MgCO$_{3}$ (space group Pnma); r2SCAN; electron density of states mass: 3.3 m_e; effective density of conduction states at 300 K: 1.5e+20 per cm³; distance to the next conduction band: 0.00 eV; hole mass: 5.2 m_e; hole density of states mass: 9.6 m_e; effective density of valence states at 300 K: 7.5e+20 per cm³